Task: estimate the r2SCAN+D3(BJ)-ATM result for HfZrB4 in P6/mmm.
Answer: conventional cell volume 60.03 Å³, number of formula units Z 1 and volume per atom 10.00 Å³